DFT results

[r²SCAN] SrCa12 (I4/mmm): B/G = 2.13, v_l = 4.07 km s⁻¹, transverse elastic wave velocity v_t = 2.19 km s⁻¹, Debye sound velocity v_D = 2.44 km s⁻¹, Debye temperature = 203 K, minimum lattice thermal conductivity = 0.36 W/(m K)
[r²SCAN] YRhCu (Cmcm) (remark: metallic, and in good metals electrons carry most of the heat): B/G = 3.04, v_l = 4.66 km s⁻¹, transverse elastic wave velocity v_t = 2.23 km s⁻¹, Debye sound velocity v_D = 2.50 km s⁻¹, Debye temperature = 285 K, minimum lattice thermal conductivity = 0.74 W/(m K)
[r2SCAN+rVV10] CH10AlFN2O6P2 (Cmcm): B/G = 2.95, v_l = 5.29 km s⁻¹, transverse elastic wave velocity v_t = 2.56 km s⁻¹, Debye sound velocity v_D = 2.87 km s⁻¹, Debye temperature = 406 K, minimum lattice thermal conductivity = 1.3 W/(m K)
[r2SCAN+rVV10] Y5SnSe4 (I4/m) (remark: metallic, and in good metals electrons carry most of the heat): B/G = 1.78, v_l = 4.83 km s⁻¹, transverse elastic wave velocity v_t = 2.73 km s⁻¹, Debye sound velocity v_D = 3.04 km s⁻¹, Debye temperature = 310 K, minimum lattice thermal conductivity = 0.67 W/(m K)
[r²SCAN] Ba3Ir4In4 (I-43m) (remark: metallic, and in good metals electrons carry most of the heat): B/G = 2.41, v_l = 3.66 km s⁻¹, transverse elastic wave velocity v_t = 1.89 km s⁻¹, Debye sound velocity v_D = 2.12 km s⁻¹, Debye temperature = 213 K, minimum lattice thermal conductivity = 0.47 W/(m K)
[r²SCAN] Zr6PtIn2 (P-62m) (remark: metallic, and in good metals electrons carry most of the heat): B/G = 2.05, v_l = 4.67 km s⁻¹, transverse elastic wave velocity v_t = 2.54 km s⁻¹, Debye sound velocity v_D = 2.83 km s⁻¹, Debye temperature = 300 K, minimum lattice thermal conductivity = 0.68 W/(m K)
[r2SCAN+rVV10] Hf2TiS6 (C2/m): B/G = 1.43, v_l = 3.85 km s⁻¹, transverse elastic wave velocity v_t = 2.32 km s⁻¹, Debye sound velocity v_D = 2.56 km s⁻¹, Debye temperature = 275 K, minimum lattice thermal conductivity = 0.61 W/(m K)
[r²SCAN] Sc10Si3As3 (P-62m) (remark: metallic, and in good metals electrons carry most of the heat): B/G = 1.33, v_l = 6.84 km s⁻¹, transverse elastic wave velocity v_t = 4.19 km s⁻¹, Debye sound velocity v_D = 4.62 km s⁻¹, Debye temperature = 511 K, minimum lattice thermal conductivity = 1.2 W/(m K)
[r2SCAN+rVV10] VAsTe4 (C2/m) (remark: metallic, and in good metals electrons carry most of the heat): B/G = 2.20, v_l = 2.83 km s⁻¹, transverse elastic wave velocity v_t = 1.51 km s⁻¹, Debye sound velocity v_D = 1.68 km s⁻¹, Debye temperature = 165 K, minimum lattice thermal conductivity = 0.35 W/(m K)
[r²SCAN] Pt5Cu5B2 (F-43m) (remark: metallic, and in good metals electrons carry most of the heat): B/G = 4.38, v_l = 4.43 km s⁻¹, transverse elastic wave velocity v_t = 1.86 km s⁻¹, Debye sound velocity v_D = 2.10 km s⁻¹, Debye temperature = 270 K, minimum lattice thermal conductivity = 0.85 W/(m K)
[r²SCAN] In2GeS4 (C2/m): B/G = 2.07, v_l = 4.58 km s⁻¹, transverse elastic wave velocity v_t = 2.48 km s⁻¹, Debye sound velocity v_D = 2.77 km s⁻¹, Debye temperature = 293 K, minimum lattice thermal conductivity = 0.67 W/(m K)
[r²SCAN] Ta7Mo5 (Cmmm) (remark: metallic, and in good metals electrons carry most of the heat): B/G = 3.06, v_l = 4.81 km s⁻¹, transverse elastic wave velocity v_t = 2.29 km s⁻¹, Debye sound velocity v_D = 2.58 km s⁻¹, Debye temperature = 299 K, minimum lattice thermal conductivity = 0.79 W/(m K)
[r²SCAN] Ge3As4 (P-43m): B/G = 1.55, v_l = 4.42 km s⁻¹, transverse elastic wave velocity v_t = 2.60 km s⁻¹, Debye sound velocity v_D = 2.88 km s⁻¹, Debye temperature = 300 K, minimum lattice thermal conductivity = 0.66 W/(m K)
[r²SCAN] CaSn4 (Cmcm) (remark: metallic, and in good metals electrons carry most of the heat): B/G = 3.18, v_l = 3.28 km s⁻¹, transverse elastic wave velocity v_t = 1.54 km s⁻¹, Debye sound velocity v_D = 1.74 km s⁻¹, Debye temperature = 171 K, minimum lattice thermal conductivity = 0.39 W/(m K)
[r²SCAN] CeOs2Si2 (I4/mmm) (remark: metallic, and in good metals electrons carry most of the heat): B/G = 1.69, v_l = 4.98 km s⁻¹, transverse elastic wave velocity v_t = 2.87 km s⁻¹, Debye sound velocity v_D = 3.18 km s⁻¹, Debye temperature = 367 K, minimum lattice thermal conductivity = 0.89 W/(m K)
[r²SCAN] La3CoSn7 (Amm2) (remark: metallic, and in good metals electrons carry most of the heat): B/G = 1.74, v_l = 3.93 km s⁻¹, transverse elastic wave velocity v_t = 2.24 km s⁻¹, Debye sound velocity v_D = 2.49 km s⁻¹, Debye temperature = 248 K, minimum lattice thermal conductivity = 0.52 W/(m K)
[r²SCAN] VMn4Ga3 (P4/mmm) (remark: metallic, and in good metals electrons carry most of the heat): B/G = 2.00, v_l = 4.71 km s⁻¹, transverse elastic wave velocity v_t = 2.58 km s⁻¹, Debye sound velocity v_D = 2.88 km s⁻¹, Debye temperature = 354 K, minimum lattice thermal conductivity = 0.94 W/(m K)
[r²SCAN] BaZnGe (P-6m2) (remark: metallic, and in good metals electrons carry most of the heat): B/G = 1.41, v_l = 3.98 km s⁻¹, transverse elastic wave velocity v_t = 2.40 km s⁻¹, Debye sound velocity v_D = 2.65 km s⁻¹, Debye temperature = 262 K, minimum lattice thermal conductivity = 0.54 W/(m K)
[r²SCAN] Ba3Sc4O9 (R-3): B/G = 1.96, v_l = 6.46 km s⁻¹, transverse elastic wave velocity v_t = 3.56 km s⁻¹, Debye sound velocity v_D = 3.97 km s⁻¹, Debye temperature = 486 K, minimum lattice thermal conductivity = 1.3 W/(m K)
[r2SCAN+rVV10] TeSe2 (R-3m): B/G = 2.01, v_l = 2.97 km s⁻¹, transverse elastic wave velocity v_t = 1.63 km s⁻¹, Debye sound velocity v_D = 1.81 km s⁻¹, Debye temperature = 178 K, minimum lattice thermal conductivity = 0.38 W/(m K)
[r²SCAN] Ir4Zn2InSn (P4/mmm) (remark: metallic, and in good metals electrons carry most of the heat): B/G = 2.63, v_l = 4.61 km s⁻¹, transverse elastic wave velocity v_t = 2.32 km s⁻¹, Debye sound velocity v_D = 2.60 km s⁻¹, Debye temperature = 312 K, minimum lattice thermal conductivity = 0.84 W/(m K)
[r²SCAN] Sc6N2S (C2/m) (remark: metallic, and in good metals electrons carry most of the heat): B/G = 2.17, v_l = 6.38 km s⁻¹, transverse elastic wave velocity v_t = 3.41 km s⁻¹, Debye sound velocity v_D = 3.81 km s⁻¹, Debye temperature = 435 K, minimum lattice thermal conductivity = 1.1 W/(m K)
[r²SCAN] Ca2Fe3B5 (C2) (remark: metallic, and in good metals electrons carry most of the heat): B/G = 1.76, v_l = 7.17 km s⁻¹, transverse elastic wave velocity v_t = 4.08 km s⁻¹, Debye sound velocity v_D = 4.53 km s⁻¹, Debye temperature = 588 K, minimum lattice thermal conductivity = 1.6 W/(m K)
[r2SCAN+U] CaMn2ZrO6 (R3): B/G = 2.18, v_l = 6.95 km s⁻¹, transverse elastic wave velocity v_t = 3.71 km s⁻¹, Debye sound velocity v_D = 4.14 km s⁻¹, Debye temperature = 545 K, minimum lattice thermal conductivity = 1.6 W/(m K)
[r²SCAN] ZnAl8 (I4/mmm) (remark: metallic, and in good metals electrons carry most of the heat): B/G = 2.01, v_l = 6.85 km s⁻¹, transverse elastic wave velocity v_t = 3.75 km s⁻¹, Debye sound velocity v_D = 4.18 km s⁻¹, Debye temperature = 496 K, minimum lattice thermal conductivity = 1.3 W/(m K)
[r2SCAN+rVV10] AgInBr4 (P-42c): B/G = 3.97, v_l = 1.92 km s⁻¹, transverse elastic wave velocity v_t = 0.83 km s⁻¹, Debye sound velocity v_D = 0.94 km s⁻¹, Debye temperature = 87 K, minimum lattice thermal conductivity = 0.19 W/(m K)
[r2SCAN+rVV10] ZnC (P-3m1) (remark: metallic, and in good metals electrons carry most of the heat): B/G = 1.55, v_l = 5.75 km s⁻¹, transverse elastic wave velocity v_t = 3.38 km s⁻¹, Debye sound velocity v_D = 3.75 km s⁻¹, Debye temperature = 478 K, minimum lattice thermal conductivity = 1.3 W/(m K)
[r2SCAN+rVV10] C12H8Cl2N4Ni (P21/c): B/G = 2.38, v_l = 3.36 km s⁻¹, transverse elastic wave velocity v_t = 1.74 km s⁻¹, Debye sound velocity v_D = 1.95 km s⁻¹, Debye temperature = 256 K, minimum lattice thermal conductivity = 0.74 W/(m K)
[r2SCAN+rVV10] Ca4SnSe5 (C2/m): B/G = 1.59, v_l = 4.82 km s⁻¹, transverse elastic wave velocity v_t = 2.82 km s⁻¹, Debye sound velocity v_D = 3.13 km s⁻¹, Debye temperature = 314 K, minimum lattice thermal conductivity = 0.66 W/(m K)
[r²SCAN] Mg4SnGe (R-3m): B/G = 1.22, v_l = 5.58 km s⁻¹, transverse elastic wave velocity v_t = 3.49 km s⁻¹, Debye sound velocity v_D = 3.85 km s⁻¹, Debye temperature = 399 K, minimum lattice thermal conductivity = 0.85 W/(m K)
[r²SCAN] Zr2TiIr3 (Immm) (remark: metallic, and in good metals electrons carry most of the heat): B/G = 2.50, v_l = 4.98 km s⁻¹, transverse elastic wave velocity v_t = 2.55 km s⁻¹, Debye sound velocity v_D = 2.85 km s⁻¹, Debye temperature = 329 K, minimum lattice thermal conductivity = 0.84 W/(m K)
[r²SCAN] Ti2RhSn (P4/mmm) (remark: metallic, and in good metals electrons carry most of the heat): B/G = 2.76, v_l = 5.32 km s⁻¹, transverse elastic wave velocity v_t = 2.63 km s⁻¹, Debye sound velocity v_D = 2.95 km s⁻¹, Debye temperature = 344 K, minimum lattice thermal conductivity = 0.90 W/(m K)